DFT results

compound  space group  method  remark  maximum zone-center phonon frequency (no LO-TO splitting) [cm^-1]
TlTaBr8  P-1  r2SCAN+rVV10  without LO-TO splitting  250